formula  space group  theory  remark  result
tetragonal AlGaN2  P4/mmm, tetragonal  CHGNet 0.3.0 (machine-learned potential)  -  volume of the conventional unit cell 36.69 Å³; number of formula units Z 1
cubic BaSm63  Fm-3m, cubic  DFT (r2SCAN)  -  volume of the conventional unit cell 8758 Å³; number of atoms in the cell 256
tetragonal Rb2MgCdAs2  P-4m2, tetragonal  BEEF-vdW  -  volume of the conventional unit cell 184.1 Å³; number of formula units Z 1
Ta3Ru3Pd2  Pmmm  DFT (r2SCAN)  -  volume of the conventional unit cell 123.0 Å³; number of formula units Z 1
tetragonal Hf2CrRh  P4/mmm, tetragonal  PET-OMat-S (machine-learned potential)  -  volume of the conventional unit cell 67.81 Å³; number of formula units Z 1
monoclinic NiSn  C2/m, monoclinic  HISS  -  volume of the conventional unit cell 255.3 Å³; number of formula units Z 8
cubic Ca3AlO  Pm-3m, cubic  LDA+U  -  volume of the conventional unit cell (5 atoms) 105.5 Å³
orthorhombic Pb3SnSe4  Cmmm, orthorhombic  GFN1-xTB (tight binding)  -  volume of the conventional unit cell (16 atoms) 399.2 Å³; volume per atom 24.95 Å³
monoclinic Zn2Sn2As3Sb  C2, monoclinic  PET-MAD-S 1.6 (machine-learned potential)  -  volume of the conventional unit cell 427.7 Å³; number of formula units Z 2
NaLi5S6  Amm2  DFT (PBEsol)  -  volume of the conventional unit cell 418.0 Å³; number of atoms in the cell 24; volume per atom 17.42 Å³
IrZn2Sb  P42nm  r2SCAN+rVV10  -  volume of the conventional unit cell (Z = 4) 308.2 Å³
trigonal W2S3Se  P-3m1, trigonal  PBE+D3(BJ)  -  volume of the conventional unit cell 215.9 Å³; number of formula units Z 2; volume per atom 18.00 Å³
tetragonal SrNd2Se4  I-42d, tetragonal  r2SCAN+rVV10  -  volume of the conventional unit cell 731.6 Å³; number of formula units Z 4
orthorhombic TiMoB2  Pmc2_1, orthorhombic  DFT (PBE)  -  volume of the conventional unit cell (Z = 2) 82.88 Å³; volume per atom 10.36 Å³
cubic BaCaRuAlO6  F-43m, cubic  DFT (LDA)  not the ground state; doubtful  volume of the conventional unit cell 446.8 Å³; number of atoms in the cell 40
orthorhombic HfP2  Pnma, orthorhombic  DFT (r2SCAN)  -  volume of the conventional unit cell 196.8 Å³; number of formula units Z 4
monoclinic ZrPd6Au2  C2/m, monoclinic  EAM (force field)  -  volume of the conventional unit cell (18 atoms) 293.6 Å³
hexagonal CaWP2  P6_3/mmc, hexagonal  r2SCAN+rVV10  -  volume of the conventional unit cell (Z = 2) 143.7 Å³
cubic LaCu3Al2Ta2O12  Pn-3, cubic  DFT (r2SCAN)  -  volume of the conventional unit cell (40 atoms) 414.0 Å³
cubic LuAgCuAl  F-43m, cubic  DFT (PBEsol)  -  volume of the conventional unit cell (Z = 4) 272.6 Å³
monoclinic Hf2NbTe6  C2/m, monoclinic  HSE06+D3(BJ)  -  volume of the conventional unit cell 489.5 Å³; number of atoms in the cell 18
trigonal TiMo3CN3  P3m1, trigonal  DFT (PBE)  -  volume of the conventional unit cell (Z = 1) 81.52 Å³; volume per atom 10.19 Å³
monoclinic Ga2NbSbO8  P2, monoclinic  DFT (r2SCAN)  -  volume of the conventional unit cell (12 atoms) 126.8 Å³
orthorhombic Cs2InBr2Cl3  Fmm2, orthorhombic  PBE0  doubtful: it relaxed to a cell whose proportions differ from the given one's by over 8%  volume of the conventional unit cell 1359 Å³; number of formula units Z 4